trigonal Na₃Cl₂I in #164
functional: PET-OMAD-S+D3(BJ) (machine-learned potential)
cell volume (Z = 1): 143.8 Å³

tetragonal Sn₂Rh in #140
functional: DFT (r2SCAN)
unit-cell volume (12 atoms): 236.6 Å³

monoclinic GeSi₃ in #12
functional: DFT-PBEsol
volume of the unit cell: 336.6 Å³
number of formula units Z: 4

trigonal Hf₂MoC₃ in #156
functional: PET-OMat-S (machine-learned potential)
volume of the unit cell: 88.92 Å³
number of atoms in the cell: 6
volume per atom: 14.82 Å³